Simulation summary

ScRhZrRuTe2(11-20) surface (R3m)
functional: DFT-r2SCAN
remark: on (11−20), C next to Ru and Zr, H to Ru
barrier to splitting gaseous CH4 in r2SCAN: 0.28 eV
barrier to splitting adsorbed CH4 in r2SCAN: 0.52 eV
transition-state energy for splitting CH4 in r2SCAN: 0.28 eV

Sr-Ca-Al compound SrCa2Al6 (P6/mmm)
functional: DFT-r2SCAN
colour CIELAB (L*): 80
colour CIELAB (a*): 1
colour CIELAB (b*): 8
colour CIELAB (C*): 8

BaSnF6 (barium tin fluoride) (R-3m), cell parameters taken from BaIrF6
functional: DFT-HSE06
calculated smallest direct gap: 7.663 eV

La-Y-Zn-In compound LaYZn2In2 (P-3m1)
functional: DFT-PBEsol
formation energy: -0.49 eV per atom